Simulation summary

* RhSn2 [I4/mcm]: optB88-vdW cell volume V 256.2 Å³, number of formula units Z 4
* Li5PCl2 [P2/m]: MACE-MPA-0 (machine-learned potential) unit cell volume 295.3 Å³, number of atoms in the cell 16
* Ni6Cu2C [Fm-3m]: DFT (PBEsol) unit cell volume (Z = 4) 365.6 Å³
* TaNbV2O10 [Pm]: PET-MAD-S 1.6 (machine-learned potential) cell volume V (14 atoms) 182.6 Å³
* AlBr3 (aluminium tribromide) [P21/c]: DFT (r2SCAN) cell volume V (16 atoms) 566.7 Å³, volume per atom 35.42 Å³
* Sc2TlC [P63/mmc]: DFT (r2SCAN) volume of the unit cell (8 atoms) 149.2 Å³
* C14H18BrNOS [P21]: r²SCAN+rVV10 unit cell volume 713.5 Å³, number of formula units Z 2, volume per atom 9.910 Å³
* Li5PSe [P4/mmm]: MS0 volume of the conventional unit cell 101.2 Å³, number of atoms in the cell 7, volume per atom 14.46 Å³
* Al4TeSeS2 [R3m]: rVV10 unit cell volume (hexagonal axes) 610.9 Å³, number of formula units Z 3
* C [Fd-3m]: vdW-DF2 unit cell volume (8 atoms) 48.80 Å³, volume per atom 6.100 Å³
* CoNiCuAl2 [P3m1]: vdW-DF2 unit-cell volume (5 atoms) 72.07 Å³, volume per atom 14.41 Å³
* Fe2P [P-62m]: PBE+D3 unit cell volume (9 atoms) 96.84 Å³, volume per atom 10.76 Å³
* AgSn [Cmcm]: DFT (r2SCAN) volume of the unit cell (8 atoms) 177.1 Å³
* Sr2Pd4InSb3 [P-4m2]: DFT (r2SCAN) conventional cell volume 231.9 Å³, number of atoms in the cell 10
* VMn2Si [Fm-3m]: DFT (PBEsol) cell volume 175.6 Å³, number of atoms in the cell 16
* MgCd5S4TeSe [Cm]: SevenNet-0 (machine-learned potential) unit cell volume 667.9 Å³, number of atoms in the cell 24
* ordered Mg0.25Hg0.75Te [P-43m]: DFT (LDA) unit-cell volume (8 atoms) 266.5 Å³
* Rb2AlF6 [P-3m1]: BEEF-vdW unit cell volume 155.6 Å³, number of formula units Z 1
* BaSrCa2S8 [P2]: MACE-MPA-0 (machine-learned potential) unit cell volume 311.9 Å³, number of formula units Z 1
* SbTeI (antimony telluride iodide) [C2/m]: DFT (PBE) cell volume V (Z = 4) 477.0 Å³
* ZnBr2 (zinc(II) bromide) [I41/acd]: revPBE (remark: it relaxed far from the starting structure) cell volume 4118 Å³, number of formula units Z 32
* Si4C3Ge [Pmm2]: DFT (LDA) unit cell volume 106.7 Å³, number of atoms in the cell 8
* β-zirconium: optB88-vdW unit cell volume (2 atoms) 45.26 Å³, volume per atom 22.63 Å³
* cubic KCdF3 [Pm-3m]: DFT (r2SCAN) cell volume V (Z = 1) 85.11 Å³